Computed values

## InSc3N4 [#65]
PBEsol on HSE06 bands + spin-orbit coupling results
orientation-averaged electron mobility at 300 K: 370.7 cm²/Vs
orientation-averaged mobility of holes at 300 K: 90.51 cm²/Vs